Simulation summary

Formula & Space group & Case & Theory & Average DOS within approximately ±0.4 eV of the Fermi level [states/eV per atom] \\
\hline
C6 Hf1 Nb3 Si2 & P3m1 & on the lattice of HfTi3Si2C6 & r2SCAN & 0.347 \\
Ta3Mo3Al2C4 & P-3m1 & - & PBEsol & 0.467 \\